compound & space group & system & theory & remark & result \\
\hline
AlIn$_3$P$_4$ & #215 & C-for-P substitution & DFT-HSE06 & - & transition level above valence band (0/-1) 0.08 eV; transition level below conduction band (0/-1) 1.92 eV \\
double perovskite strontium magnesium molybdenum oxide & #87 & missing O atom, site 4e at 0 0 0.26 & DD-RSH-CAM & further charges may be stable & transition level above valence band (+2/+1) 3.53 eV; transition level below conduction band (+2/+1) 1.11 eV \\
Ba2BiInSe5 & Cmc21 & Ba vacancy, site 4a at 0 0.13 0.37 & r²SCAN+rVV10 with HSE06 band edges & further charges may be stable & transition level above valence band (+2/-2) 0.51 eV; transition level below conduction band (+2/-2) 1.27 eV \\
zinc-blende CdTe & F-43m & Na on Cd's site next to a vacancy of Cd & DFT-r2SCAN & - & transition level above valence band (-1/-3) 0.81 eV \\
Ba$_2$MgB$_2$O$_6$ & #166 & Ba on the Mg site & DD-RSH-CAM & - & transition level above valence band (0/-1) 7.07 eV; transition level below conduction band (0/-1) 1.40 eV; transition level above valence band (-3/-4) 7.96 eV; transition level below conduction band (-3/-4) 0.51 eV \\
hexagonal gallium(III) nitride & - & C–O defect pair (C$_{Ga}$–O$_{N}$) & DFT-r2SCAN & - & transition level above valence band (+2/+1) 1.89 eV \\
Al$_4$Sc$_2$Sr$_6$O$_{15}$ & #5 & missing Sr atom, site 4c at 0.16 0.55 0.97 & DFT-HSE06 & - & transition level above valence band (+2/0) 0.63 eV; transition level below conduction band (+2/0) 5.15 eV; transition level above valence band (0/-2) 1.20 eV; transition level below conduction band (0/-2) 4.57 eV \\
wurtzite ZnO & P63mc & Cu on Zn's site & PBE0 & - & transition level above valence band (+1/0) 0.55 eV \\
TaAg$_3$S$_4$ & #215 & P-for-S substitution & DFT-HSE06 & further charges may be stable & transition level above valence band (0/-1) 1.00 eV; transition level below conduction band (0/-1) 1.78 eV \\
MgSrSbF & #129 & O-for-F substitution & r²SCAN with HSE06 band edges & - & transition level above valence band (0/-1) 0.03 eV; transition level below conduction band (0/-1) 1.65 eV \\
chalcopyrite BeSiAs$_2$ & - & missing As atom & DFT-HSE06 & - & transition level above valence band (+1/0) 0.68 eV; transition level below conduction band (+1/0) 0.97 eV; transition level above valence band (0/-1) 1.30 eV; transition level below conduction band (0/-1) 0.36 eV \\
Sb$_2$Te$_2$S & #166 & Te on the Sb site & r²SCAN+rVV10 with HSE06 band edges & further charges may be stable & transition level above valence band (+1/-1) 0.40 eV; transition level below conduction band (+1/-1) 0.06 eV \\
cubic yttrium(III) oxide & #206 & Ge-for-Y substitution & DFT-r2SCAN & some electrons of Ge_Y(-2) may be the host's own; some electrons of Ge_Y(-3) may be the host's own & transition level above valence band (-2/-3) 4.55 eV \\
CdI2-type nickel(IV) oxide & - & interstitial H atom & DFT-HSE06 & - & transition level above valence band (+1/0) 1.24 eV; transition level below conduction band (+1/0) 1.24 eV \\
amorphous AlN & - & interstitial Co, mean over sites & DFT-HSE06 & this method failed its lab check in oxides; a learned potential made the glass; often metastable & transition level above valence band (+3/+2) -0.18 eV; transition level below conduction band (+3/+2) 3.69 eV \\
praseodymium oxide bromide & #129 & native Pr interstitial & DD-RSH-CAM & 4f levels left out & transition level above valence band (+3/+2) 2.82 eV; transition level below conduction band (+3/+2) 3.60 eV; transition level above valence band (+2/+1) 3.94 eV; transition level below conduction band (+2/+1) 2.48 eV; transition level above valence band (+1/0) 4.52 eV; transition level below conduction band (+1/0) 1.90 eV \\
Mg2B2O5 & P-1 & Ge on B's site, site 2i at 0.16 0.12 0.83 & r²SCAN with HSE06 band edges & further charges may be stable & transition level above valence band (+1/0) 3.72 eV; transition level below conduction band (+1/0) 3.46 eV; transition level above valence band (0/-1) 3.80 eV; transition level below conduction band (0/-1) 3.38 eV \\
Sb$_4$Se$_3$S$_3$ & #26 & F-for-Se substitution, site 2a at 0 0.05 0.69 & DFT-HSE06 & - & transition level above valence band (+1/-1) 1.34 eV; transition level below conduction band (+1/-1) 0.15 eV \\
monoclinic ZrO2 & P21/c & Ge on Zr's site next to Ti on Zr's site & DFT-HSE06 & - & transition level above valence band (+1/0) 0.72 eV; transition level below conduction band (+1/0) 4.49 eV; transition level above valence band (0/-2) 3.71 eV; transition level below conduction band (0/-2) 1.50 eV; transition level above valence band (-2/-3) 4.07 eV; transition level below conduction band (-2/-3) 1.14 eV \\
AlCdSbS & #160 & Mg-for-Al substitution & r²SCAN+rVV10 with HSE06 band edges & - & transition level above valence band (0/-1) 0.06 eV; transition level below conduction band (0/-1) 0.99 eV \\
Zn2MoO4(TeO3) & P21 & Mo on Te's site & DFT-HSE06 & - & transition level above valence band (+2/+1) 2.58 eV; transition level below conduction band (+2/+1) 2.22 eV; transition level above valence band (+1/0) 3.46 eV; transition level below conduction band (+1/0) 1.34 eV; transition level above valence band (0/-1) 4.23 eV; transition level below conduction band (0/-1) 0.56 eV \\
Zn$_2$TeSe & #122 & Se on the Zn site & DFT-HSE06 & further charges may be stable & transition level above valence band (+2/+1) 0.11 eV; transition level below conduction band (+2/+1) 2.17 eV; transition level above valence band (+1/0) 0.26 eV; transition level below conduction band (+1/0) 2.02 eV; transition level above valence band (0/-2) 1.58 eV; transition level below conduction band (0/-2) 0.70 eV \\
Cd3BeS4 & P-43m & Gd on Cd's site & r²SCAN with HSE06 band edges & 4f levels left out & transition level above valence band (+1/0) 2.72 eV; transition level below conduction band (+1/0) 0.04 eV \\
CuBSe$_2$ & #33 & Br-for-Se substitution, site 4a at 0.06 0.6 0.66 & DFT-HSE06 & - & transition level above valence band (+1/0) 1.38 eV; transition level below conduction band (+1/0) 1.22 eV; transition level above valence band (0/-1) 2.02 eV; transition level below conduction band (0/-1) 0.58 eV \\